{"compound": "barium strontium tin selenide (BaSrSn₂Se₄)", "space_group": "P2/m, #10", "system": "Se-site vacancy, crystallographic site 2n, (x, y, z) = (0.26, 0.5, 0.26)", "method": "r2SCAN+rVV10 with HSE06 band edges", "remark": "further charges may be stable; By its imaginary polar vibration the perfect crystal would distort at 0 K, and these numbers are for the undistorted form", "E(2+/0) - E_VBM [eV]": 0.99, "E_CBM - E(2+/0) [eV]": 0.56}
{"compound": "Ag₃Sn₂Si₃P₆", "space_group": "I4̄3m, #217", "system": "C replacing P", "method": "DD-RSH-CAM", "E(0/1-) - E_VBM [eV]": 0.02, "E_CBM - E(0/1-) [eV]": 0.38}
{"compound": "Mg₃BN₃", "space_group": "P4/mmm, #123", "system": "O replacing N, direct coordinates 0.5 0.5 0, Wyckoff symbol 1c", "method": "r2SCAN with HSE06 band edges", "E(1+/0) - E_VBM [eV]": 1.24, "E_CBM - E(1+/0) [eV]": 0.02}
{"compound": "magnesium cadmium telluride (Mg₃CdTe₄)", "space_group": "P4̄3m, #215", "system": "Cd-on-Te antisite defect", "method": "DD-RSH-CAM", "remark": "further charges may be stable", "E(4+/2+) - E_VBM [eV]": 0.36, "E_CBM - E(4+/2+) [eV]": 2.98, "E(2+/1+) - E_VBM [eV]": 1.93, "E_CBM - E(2+/1+) [eV]": 1.41, "E(1+/0) - E_VBM [eV]": 2.01, "E_CBM - E(1+/0) [eV]": 1.33}
{"compound": "BaHf(PO4)2", "space_group": "C2/m", "system": "N on O's site, site 8j at 0.03 0.26 0.31", "method": "hybrid DFT (HSE06)", "E(1+/0) - E_VBM [eV]": 1.34, "E_CBM - E(1+/0) [eV]": 5.48, "E(0/1-) - E_VBM [eV]": 2.49, "E_CBM - E(0/1-) [eV]": 4.33}
{"compound": "Na3Tm2InSe6", "space_group": "C2/m", "system": "Zr on Tm's site", "method": "hybrid DFT (HSE06)", "remark": "further charges may be stable; 4f levels left out", "E(1+/0) - E_VBM [eV]": 1.81, "E_CBM - E(1+/0) [eV]": 0.39}
{"compound": "Li5TaO5", "space_group": "C2/m", "system": "Tm on Li's site, site 4i at 0.29 0 0.15", "method": "r2SCAN with HSE06 band edges", "remark": "further charges may be stable; 4f levels left out", "E(2+/1+) - E_VBM [eV]": 4.38, "E_CBM - E(2+/1+) [eV]": 0.98}
{"compound": "β-Ga₂O₃", "system": "C–S defect pair (C(O)–S(O))", "method": "DFT (r2SCAN)", "E(2+/0) - E_VBM [eV]": 1.00}